Simulation summary

| crystal | symmetry | case | functional | electron mobility (μe) of the cell's absorber [cm²/(V s)] | hole mobility μp in the solar cell [cm²/(V s)] |
|---|---|---|---|---|---|
| chalcopyrite In0.5Al0.5As | - | light: sun, lifetime: 1, gap: HSE06, bands: semilocal | AMSET (on r2SCAN's bands) | 2089.5 | 125.7 |
| Ba3MoN4 | Pbca | - | AMSET (on r2SCAN's bands) | 9.9 | 0.5 |